Calculated properties

Calculations on rhombohedral GeSi₈C [R3m] with HSE06 yield a calculated E_g of 0.00 eV.